DFT results

compound & symmetry & method & result \\
\hline
beta-NiZn & Pm-3m, cubic & GGA-PBEsol & unit cell volume 23.04 Å³; number of atoms in the cell 2 \\
intermetallic Ag5Sn & C2, monoclinic & PET-MAD-S 1.6 (machine-learned potential) & unit cell volume (Z = 2) 219.5 Å³; volume per atom 18.29 Å³ \\
Pt5Al & P4/mmm & PET-OMat-S (machine-learned potential) & unit cell volume 91.45 Å³; number of formula units Z 1 \\
cesium mercury chloride Cs2HgCl4 & Pnma, orthorhombic & GGA-PBEsol & unit cell volume 996.0 Å³; number of atoms in the cell 28 \\
2H-CuGaO2 & P63/mmc & GGA-PBEsol & unit cell volume 87.53 Å³; number of formula units Z 2 \\
Li2Sn3Br8 & P-1 & HSEsol & unit cell volume (Z = 2) 784.7 Å³ \\
intermetallic Ca3Pd4Sn4 & Immm, orthorhombic & r²SCAN & unit cell volume 509.5 Å³; number of formula units Z 2 \\
cesium copper selenide Cs3Cu8Se6 & C2/m, monoclinic & r²SCAN & unit cell volume 765.3 Å³; number of formula units Z 2 \\
tin iridium oxide SnIr2O6 & Pmn2_1, orthorhombic & r2SCAN+rVV10 & unit cell volume (Z = 4) 396.4 Å³ \\
lithium nickel silicide LiNi3Si & Cmcm, orthorhombic & r²SCAN & unit cell volume (20 atoms) 206.0 Å³ \\
GaAl5P4Sb2 & Cm & DFT-LDA & unit cell volume 538.7 Å³; number of atoms in the cell 24 \\
magnesium copper tin antimonide Mg11Cu8Sn5Sb6 & C2, monoclinic & r²SCAN & unit cell volume (Z = 2) 1266 Å³ \\